First-principles data

| compound | space group | functional | magnetic moment per atom [μB/atom] |
|---|---|---|---|
| BiBO₃ | R3, rhombohedral | HSE06 | 0.00 |